* Hf4Pt4ZnHg3 [P-1]: DFT (r2SCAN) (remark: doubtful: the cell and its end members may not have kept one structure) energy of mixing from HfPtZn and HfPtHg in the Cmcm structure 3.785 meV/atom